{"formula": "SnSi7", "sg": "P3m1", "xc": "GFN1-xTB (tight binding)", "volume of the unit cell [Å³]": 184.4, "number of atoms in the cell": 8}
{"formula": "CdI2-type SnSe2", "xc": "PET-OMat-S+D3(BJ) (machine-learned potential)", "volume of the unit cell (3 atoms) [Å³]": 77.14}
{"formula": "Zr4RuCu3", "sg": "P4/mmm", "xc": "r2SCAN meta-GGA", "volume of the unit cell (8 atoms) [Å³]": 138.2}
{"formula": "GaSbO4", "sg": "Pnc2", "xc": "r2SCAN meta-GGA", "volume of the unit cell [Å³]": 127.3, "number of formula units Z": 2}
{"formula": "YTaO4", "sg": "Pmn21", "xc": "r2SCAN meta-GGA", "volume of the unit cell [Å³]": 152.0, "number of atoms in the cell": 12}
{"formula": "PdNiCuSn", "sg": "I-4m2", "xc": "DFT (PBEsol)", "volume of the unit cell (8 atoms) [Å³]": 111.7}
{"formula": "Na2CdSiS4", "sg": "I-42m", "xc": "PET-MAD-S 1.6 (machine-learned potential)", "volume of the unit cell (Z = 2) [Å³]": 386.5, "volume per atom [Å³]": 24.15}
{"formula": "HfZrAu2Ga2", "sg": "P-6m2", "xc": "r2SCAN meta-GGA", "volume of the unit cell [Å³]": 109.9, "number of formula units Z": 1}
{"formula": "Ag2AlGaTe4", "sg": "P21", "xc": "DFT (PBEsol)", "volume of the unit cell [Å³]": 462.2, "number of atoms in the cell": 16, "volume per atom [Å³]": 28.89}
{"formula": "Li2VF6", "sg": "P42/mnm", "xc": "r2SCAN+U", "volume of the unit cell (Z = 2) [Å³]": 185.9}
{"formula": "NiMn2Cl6", "sg": "P2/m", "xc": "r2SCAN+U+rVV10", "volume of the unit cell [Å³]": 380.3, "number of atoms in the cell": 18, "volume per atom [Å³]": 21.13}
{"formula": "half-Heusler ZrNiGe", "sg": "F-43m", "xc": "MS-PBEl", "volume of the unit cell (12 atoms) [Å³]": 200.3, "volume per atom [Å³]": 16.69}
{"formula": "CaSrHg2", "sg": "Fm-3m", "xc": "DFT (PBEsol)", "volume of the unit cell [Å³]": 452.5, "number of formula units Z": 4, "volume per atom [Å³]": 28.28}
{"formula": "Hg3S2F2", "sg": "I213", "xc": "r2SCAN+rVV10", "volume of the unit cell (28 atoms) [Å³]": 529.5}
{"formula": "MgCdZnAs2", "sg": "P21/m", "xc": "r2SCAN meta-GGA", "volume of the unit cell [Å³]": 207.1, "number of atoms in the cell": 10}
{"formula": "SnSiC2", "sg": "P-4m2", "xc": "LAK", "volume of the unit cell [Å³]": 52.82, "number of formula units Z": 1}
{"formula": "TaTcIrAl", "sg": "P-43m", "xc": "DFT (PBEsol)", "volume of the unit cell [Å³]": 235.1, "number of formula units Z": 4, "volume per atom [Å³]": 14.69}
{"formula": "ZnMn2Se4", "sg": "Fd-3m", "xc": "DFT (PBEsol)", "volume of the unit cell [Å³]": 1142, "number of formula units Z": 8}
{"formula": "Ca2InSbO6", "sg": "P4/mmm", "xc": "MACE-MPA-0+D3(BJ) (machine-learned potential)", "volume of the unit cell [Å³]": 134.5, "number of atoms in the cell": 10}
{"formula": "GaSiP", "sg": "R3m", "xc": "SCAN", "volume of the unit cell (hexagonal axes) [Å³]": 362.5, "number of formula units Z": 6}
{"formula": "LaScSe3", "sg": "Pnma", "xc": "HSE06 hybrid DFT", "volume of the unit cell [Å³]": 516.2, "number of formula units Z": 4}
{"formula": "Li4SrCS", "sg": "P-6m2", "xc": "MACE-MPA-0 (machine-learned potential)", "volume of the unit cell [Å³]": 126.6, "number of atoms in the cell": 7}
{"formula": "Sr4Se3Te", "sg": "I4/mmm", "xc": "HSE06 hybrid DFT", "volume of the unit cell [Å³]": 521.4, "number of formula units Z": 2}
{"formula": "Zr6WPt", "sg": "I4/mmm", "xc": "MACE-MPA-0 (machine-learned potential)", "volume of the unit cell [Å³]": 332.2, "number of atoms in the cell": 16}